Calculated properties

S2SeSn4Te in Pm, No. 6
functional: rev-vdW-DF2
cell volume V: 219.2 Å³
number of formula units Z: 1